Calculated properties

Ga3AsBi2 in I-4m2 by PET-OMat-S (machine-learned potential) → unit cell volume 363.1 Å³, number of formula units Z 2
MnZn<sub>7</sub> in R-3m by SevenNet-0 (machine-learned potential) → unit cell volume (hexagonal axes, 24 atoms) 345.2 Å³
TiNbNi<sub>2</sub>Cu in Ama2 by DFT-HSE06 → unit cell volume 546.1 Å³, number of atoms in the cell 40
MgY2ScN in P4/mmm by BLYP → conventional cell volume 111.2 Å³, number of formula units Z 1
CoAg in P6<sub>3</sub>/mmc by PET-OMat-S (machine-learned potential) → volume of the conventional unit cell (4 atoms) 58.13 Å³
Ti2SiC in R3m by vdW-DF2 → volume of the unit cell (hexagonal axes, 12 atoms) 164.5 Å³
Li<sub>3</sub>ZnSi<sub>2</sub> in R3m by DFT-r2SCAN → unit-cell volume (hexagonal axes) 295.0 Å³, number of atoms in the cell 18
Lu<sub>3</sub>Ru<sub>2</sub>Pt in P4/mmm by DFT-PBEsol → volume of the conventional unit cell (6 atoms) 109.3 Å³
In<sub>2</sub>SnS in Pmm2 by DFT-PBEsol → conventional cell volume (Z = 1) 122.4 Å³, volume per atom 30.61 Å³
rock-salt YbO by PBE+SOC → unit-cell volume (8 atoms) 110.9 Å³
CsTa3Si6N12 in P-62m by DFT-r2SCAN → conventional cell volume 288.0 Å³, number of atoms in the cell 22
Re2SSeTe2 in P-1, no. 2 by MACE-MPA-0+D3(BJ) (machine-learned potential) → conventional cell volume (12 atoms) 259.4 Å³